Computed values

Ru2CrSn (Fm-3m) by r2SCAN => net magnetic moment μ 0.00 μB/atom
tetragonal Cu2MoTe4 (No. 121), positive charge carriers (holes) by r2SCAN + SOC (remark: The undoped crystal's own electrons and holes change the coefficient by 10 μV/K or more up to 10¹⁹ per cm³ at 600 K and up to 10²⁰ at 900 K, and the second set's often at heavier doping and lower temperature too. Those values hang on the gap, and on giving electrons and holes the same relaxation time. r2SCAN usually makes a gap too narrow. HSE06 gives these bands a gap of 0.71 eV) => thermoelectric power at 600 K and a carrier density of 1e+18 cm⁻³ 252 μV/K, thermoelectric power at 600 K and a carrier density of 1e+19 cm⁻³ 364 μV/K, thermoelectric power at 600 K and a carrier density of 1e+20 cm⁻³ 207 μV/K, thermoelectric power at 600 K and a carrier density of 1e+21 cm⁻³ 82 μV/K
triclinic C20H14N6PdS4 (No. 2) by r2SCAN+rVV10 shifted to the HSE06 gap => refractive index at 589 nm in a direction 31° from the b axis 1.67, refractive index (589 nm, 29° from c) 2.88, n (λ = 589 nm, E at 41° to a) 3.07
rhombohedral Ti2Pd2Sn (No. 166) by r2SCAN => free-carrier plasma frequency 2.79 eV, rms band velocity at the Fermi level 3.25 ×10⁵ m/s, figure of merit ρ_0λ 22.3 ×10⁻¹⁶ Ω m², min. plasma freq. 2.32 eV, max. plasma freq. 2.99 eV, resistivity–mean free path product along the best axis 19.9 ×10⁻¹⁶ Ω m²